First-principles data

Task: estimate the r²SCAN result for GeOF2 (Pna21, no. 33).
Answer: magnetic moment per formula unit 0.00 μB

Task: estimate the r²SCAN+rVV10 result for YSbTe (I4/mmm).
Answer: magnetic moment per formula unit 0.00 μB

Q: What does r²SCAN+U give for usovite-type Ba2CaCuCr2F14?
A: The magnetic moment per formula unit is 5.0 μB.

Q: What does r²SCAN give for magnesium silicon diphosphide (Pna21, no. 33)?
A: The magnetic moment per formula unit is 0.00 μB.

Task: estimate the r²SCAN+rVV10 result for LaAgCdCl6 (P-3, no. 147).
Answer: magnetic moment per formula unit 0.00 μB

Q: What does LDA (VWN) give for ScMnNi4 (F-43m, no. 216)?
A: The magnetic moment per formula unit is 5.22 μB.

Task: estimate the r²SCAN result for Ac2NiPd (C2/m, no. 12).
Answer: magnetic moment per formula unit 0.00 μB

Q: What does r²SCAN give for RuCo4Ni (Amm2) (remark: another spin order may be lower)?
A: The magnetic moment per formula unit is 8.55 μB.